crystal, symmetry, theory, "cell volume (hexagonal axes, 9 atoms) [Å³]"
In, R-3m, DFT-PBE, 248.6